When Pd8Sb2Se [C2/m] is calculated with DFT-r2SCAN, the volume of the unit cell is 367.4 Å³ and the number of atoms in the cell is 22.